DFT results

r²SCAN+rVV10 gives Cu$_{4}$Te$_{3}$Se (Pmm2, #25) a magnetic moment per atom of 0.00 μB/atom.

DFT-PBEsol gives the (11-20) surface of TiTaC2 (R-3m) (9.3 Å film) an average nearest-neighbor distance of 2.121 Å, a vertical distance between the film's topmost and bottommost nuclei of 7.725 Å and a minimum nearest-neighbour distance of 2.044 Å.

DFT (r2SCAN) gives rock salt LuS (+0.75% biaxial strain in the (001) plane) a DOS near E$_{F}$ (about ±0.2 eV) of 0.409 states/eV per atom, an avg. Fermi velocity v$_{F}$ of 9.481 10⁵ m/s, a direction-averaged Drude plasma frequency of 7.292 eV, an ab-plane unscreened plasma frequency of 7.254 eV, a Drude plasma energy ħω_p along the c axis of 7.366 eV and a ρ × λ (directional average) of 9.492 10⁻¹⁶ Ω m².

DFT (r2SCAN) predicts that TiZrC2 (I41/amd) has a computed VBM–CBM gap of 0.00 eV.

DFT (r2SCAN) predicts that Li3Cu3V2O8 (P1) has a computed minimum vertical gap between the valence and conduction bands of 1.41 eV.

DFT (r2SCAN) predicts that LaFe2SbO6 (R32) (on the lattice of LaSc2SbO6) has a computed VBM–CBM gap of 0.47 eV.

r²SCAN+rVV10 predicts that CsMnBi (P4/nmm, #129) has a m*$_{DOS}$,e of 0.53 mₑ, an electron effective mass in the lightest direction of 0.33 mₑ, a maximum directional electron effective mass of 1.27 mₑ, a vertical energy gap from the conduction band edge to the next band up of 0.04 eV, a hole density-of-states effective mass of 2.15 mₑ and a minimum eigenvalue of the hole effective-mass tensor of 0.50 mₑ.

PET-OMat-S (machine-learned potential) gives α-Hf (+4.5% shear strain between [1-100] and [11-20]) a lowest q = 0 optical phonon frequency ν$_{opt}$ (minus sign if imaginary) of 71.48 cm⁻¹.

PBE-D3 gives HF with CC(F)(F)C(=O)O at 145 °C and 3000 Pa (remark: the pressure is the additive's, beside 1,000 Pa of HF) a helper-mediated fraction of the overall rate on nitride of 0.83, a transition-state energy E$_{TS}$ for the additive-assisted reaction on oxide of 0.01 eV, a log₁₀[ER_nitride/(nm/min)] of 0.57 and a decimal logarithm of the selectivity in favour of nitride of 6.06.

r²SCAN+U+rVV10 predicts that NaFeCl$_{4}$ (Cmc2$_{1}$, #36) has a volumetric mass density of 2.59 g/cm^3.

r²SCAN+rVV10 gives CsAlSbI$_{7}$ (P3m1, #156) an E$_{f}$ of -0.79 eV/atom.

DFT-PBE predicts that RuRhAl$_{2}$ (P4/mmm, #123) (2 + 2 superlattice) has a cell volume per atom of 13.5 Å³/atom.

r²SCAN with independent particles and HSE06's gap, where absorption reaches 1 per μm predicts that GaSn$_{2}$Br$_{5}$ (P$\bar{1}$, #2) (gap: HSE06, wavelength: 589, thickness: 500) (remark: by direct transitions alone, 0.11 eV above the indirect gap) has an optical absorption edge taken at α = 1 μm⁻¹ of 3.38 eV.

hybrid DFT (HSE06) predicts that Ga$_{4}$SiS$_{4}$ (Pa$\bar{3}$, #205) has a computed minimum vertical gap between the valence and conduction bands of 3.16 eV.

PET-OMat-S (machine-learned potential) gives CoNiSi$_{4}$ (R$\bar{3}$m, #166) an E$_{f}$ of -0.43 eV/atom.

DFT (r2SCAN) gives ReSiO4 (Cmcm) a largest altermagnetic band splitting of 0.03 eV, a mean altermagnetic band splitting of 0.005 eV and an E(lowest non-altermagnetic order) − E(lowest altermagnetic order) of 2.4 meV per magnetic atom.

PET-OMAD-S (machine-learned potential) predicts that W2Si3 (I4/mmm) has an E$_{f}$ of -0.23 eV/atom.

optB86b-vdW predicts that SrHF (P4/nmm, #129) has an E$_{f}$ of -2.35 eV/atom.

DFT (r2SCAN) predicts that ThCo2GaGe (P4/nmm) has a volumetric mass density of 9.90 g/cm^3, a decomposition energy (negative if stable) of 49 meV per atom, an atomization energy per atom of 4.88 eV/atom and a total DOS at the Fermi energy of 0.88 per eV per atom.

DFT-PBEsol gives Sc$_{2}$Au (Pnma, #62) (wavelength: 633, thickness: 10) a lowest of the three principal plasma energies of 1.78 eV and a plasma frequency anisotropy ω$_{p}$,mid/ω$_{p}$,max along the principal axes of 0.73.

DFT (r2SCAN) predicts that Rb4Pb2Ti3O7 (P-1) has a cell volume per atom of 23.6 Å³/atom.

r²SCAN+U gives Mn$_{2}$FeCl$_{6}$ (P2$_{1}$2$_{1}$2, #18) a volumetric mass density of 3.14 g/cm^3 and a decomposition energy (negative if stable) of 21 meV per atom.

DFT (r2SCAN) predicts that wurtz-stannite Li$_{2}$CdSnS$_{4}$ has a volumetric mass density of 3.39 g/cm^3, a decomposition energy (negative if stable) of -11 meV per atom and an atomization energy per atom of 3.43 eV/atom.

DFT (r2SCAN) predicts that KTaB2O6 (Pmn21) has a magnetic moment per atom of 0.00 μB/atom.